Computed values

Mg5SiO4 (R-3m) by r2SCAN -> net magnetization 0.00 μB/atom
NpSr3Na2S6 (C2/m) by r²SCAN+rVV10 -> net magnetization 0.00 μB/atom
TiPN3 (Amm2), at T = 300 K by r2SCAN -> median phonon group velocity (heat-carrying modes, minimum-κ direction) 4.0 km s⁻¹, median τ_ph (heat carriers, lowest-κ direction) 3.6 ps
C2H8N4O4Se (P-1) by r²SCAN+rVV10 -> E_form -0.60 eV per atom
Al5Ni2 (C2/c) by r2SCAN -> resistivity × MFP, worst axis 22.6 ×10⁻¹⁶ Ω m²
In2Y4O (P2_1/m), neutral Y vacancy, 4f site (0.46, 0.5, 0.72), under Y-rich conditions by r2SCAN -> unrelaxed E_form 3.09 eV, change in total magnetic moment -0.5 μ_B
La2Mg4CoRh (Amm2) by r2SCAN (remark: metallic, and in good metals electrons carry most of the heat) -> Pugh's ductility index (B/G) 2.35, longitudinal sound velocity v_L 4.07 km s⁻¹, shear wave velocity 2.12 km s⁻¹, average sound velocity 2.37 km s⁻¹, Debye temperature 248 K, minimum lattice thermal conductivity κ_min 0.57 W/(m·K)
Al2B (P-3m1) by r2SCAN -> frequency of the lowest Γ-point optical mode (negative values denote imaginary frequencies) 113.5 1/cm
PbBa4TeSe4 (I4/m), constrained to the Sr4PbTeSe4 lattice by PBEsol (remark: without LO-TO splitting) -> highest-frequency Γ mode without LO–TO splitting 164 1/cm
glassy Se0.59In0.2Ge0.13Sb0.08 by r²SCAN with HSE06's shift (remark: a learned potential made the glass) -> index of refraction (n) for 1550 nm light 2.935
VCo2Zn (P4/mmm) by PBEsol -> density of electronic states g(E) within roughly 0.2 eV on either side of the Fermi level 1.239 states/eV per atom, average v_F 1.630 10⁵ m/s
InAg6Ba12 (Im-3) by r2SCAN -> avg. Bader charge (Ba) 0.88 e, avg. Bader charge (Ag) -1.25 e, avg. Bader charge (In) -2.26 e
CrB-type nickel monoboride by r2SCAN (remark: metallic, and in good metals electrons carry most of the heat) -> electronic thermal conductivity from the Wiedemann–Franz law at 300 K 75 W/(m·K), Pugh's ductility index (B/G) 2.29, longitudinal sound velocity v_L 7.76 km s⁻¹, shear wave velocity 4.07 km s⁻¹, average sound velocity 4.55 km s⁻¹, Debye temperature 681 K, minimum lattice thermal conductivity κ_min 2.2 W/(m·K)
SrAlGe (P-6m2) by r2SCAN -> ratio of absorption cross-section to particle volume for a small sphere suspended in water at wavelengths of 400 to 700 nm 14 μm²/μm³, ratio of absorption cross-section to particle volume for a small sphere suspended in water at wavelengths of 700 to 1350 nm 11 μm²/μm³
cubic GaN(110)/KMgF3(110) interface by r²SCAN+rVV10 with HSE06 band edges -> VBM of GaN relative to KMgF3 4.48 eV, CBM of GaN relative to KMgF3 -2.31 eV
Cu4Ca2GeP3 (P-4m2) by r2SCAN -> reflectance dip wavelength 520 nm, minimum reflectance of the dip 34 %
Hg2Sr3Sb4 (C2/m) by r²SCAN+rVV10 -> atomic volume 30.9 Å³/atom
beta-Ba3Ge4 (P42/mnm) by r2SCAN -> theoretical E_gap 0.14 eV
CaZrP2 (R3m), (11-20) surface, 9.4 Å film by HSE06 -> surface ionization potential (IP) 3.99 eV
MnOSe (Pnma) by HSE06 -> theoretical monolayer band gap 0.57 eV
Bi2NiNb4 (I4/mcm) by r2SCAN -> avg. Bader charge (Nb) 0.66 e, avg. Bader charge (Ni) -1.00 e, avg. Bader charge (Bi) -0.83 e
Ti3ZrN4 (Pm-3m), zirconium 3d core state, reference: zirconium, in space group 194 by r2SCAN -> binding energy with respect to E_F 179.31 eV, ΔBE 0.51 eV, initial-state contribution to the core-level shift -0.02 eV, relaxation contribution to the binding energy shift 0.53 eV
Ga2CuMg2 (C2/m) by r2SCAN -> EFG V_zz (Cu) 2.27 ×10²¹ V/m², asymmetry parameter η of the Cu EFG tensor 0.35, Cu quadrupolar coupling constant C_Q (absolute value) 12.1 MHz, max. NQR freq. (Cu) 6.16 MHz
Ga2Sr3P4 (C2/c), Sr vacancy, 8f (0.12, 0.37, 0.54) by HSE06 (remark: further charges may be stable) -> (+2/-2) CTL above the VBM 0.17 eV, (+2/-2) CTL below the CBM 1.60 eV
Ag(111)/GeO2(101) (rutile structure) by r²SCAN+rVV10 (remark: this method failed a lab check: a work of adhesion's change between two substrates) -> interface separation energy 1.04 J m⁻², work of adhesion (capped at twice the metal surface energy) 1.04 J m⁻², Young contact angle θ_Y 99 deg
Co2TaB (P2_1/c) by r2SCAN -> Ta 5d projected DOS at the Fermi level (states/eV per Ta atom) 0.27, Co 3d projected DOS at the Fermi level (states/eV per Co atom) 0.45, B 2p projected DOS at the Fermi level (states/eV per B atom) 0.10
IrPTe (Pbca), conduction-band electrons by r²SCAN+SOC (remark: The undoped crystal's own electrons and holes change the coefficient by 10 μV/K or more up to 10¹⁸ per cm³ at 900 K, and the second set's often at heavier doping and lower temperature too. Those values hang on the gap, and on giving electrons and holes the same relaxation time. r2SCAN usually makes a gap too narrow. HSE06 gives these bands a gap of 1.54 eV) -> Seebeck coefficient (1e+18 cm⁻³ doping, 900 K) -580 uV/K, Seebeck coefficient (1e+19 cm⁻³ doping, 900 K) -448 uV/K, Seebeck coefficient (1e+20 cm⁻³ doping, 900 K) -258 uV/K, Seebeck coefficient (1e+21 cm⁻³ doping, 900 K) -107 uV/K
K2PbSn2Se4 (C2/m) by PBEsol (remark: doubtful) -> CBM effective mass 0.26 m0
SnZrTe4 (Cmc2_1) by r²SCAN+SOC (remark: The undoped crystal's own electrons and holes change the coefficient by 10 μV/K or more up to 10¹⁹ per cm³ at 600 K and up to 10²⁰ at 900 K, and the second set's often at heavier doping and lower temperature too. Those values hang on the gap, and on giving electrons and holes the same relaxation time. r2SCAN usually makes a gap too narrow. HSE06 gives these bands a gap of 0.50 eV) -> ratio of c-axis electrical conductivity to relaxation time at 300 K without doping 0.0099 ×10¹⁸ per Ω m s, ratio of c-axis electrical conductivity to relaxation time at 600 K without doping 0.37 ×10¹⁸ per Ω m s, ratio of c-axis electrical conductivity to relaxation time at 900 K without doping 1.5 ×10¹⁸ per Ω m s
NbBa2N3 (C2/c), at T = 600 K by r2SCAN -> κ_L along a in a single 100 nm grain 1.3 W/(m·K), lattice thermal conductivity along the b axis within a single 100 nm grain 0.85 W/(m·K), intragrain lattice thermal conductivity along c for a grain size of 100 nm 1.0 W/(m·K)
TaBr2Cl2 (Immm) by r²SCAN+rVV10 -> EFG V_zz (Ta) -16.3 ×10²¹ V/m², asymmetry parameter η of the Ta EFG tensor 0.55, Ta quadrupolar coupling constant C_Q (absolute value) 1251 MHz, max. NQR freq. (Ta) 260 MHz, EFG V_zz (Cl) 5.15 ×10²¹ V/m², asymmetry parameter η of the Cl EFG tensor 0.22
In2Ge2O7 (indium germanate) (P2_1/c) by DD-r²SCANH with spin-orbit coupling -> theoretical E_gap 5.11 eV; vs measured: In2Ge2O7 (C2/m): band gap 4.43 eV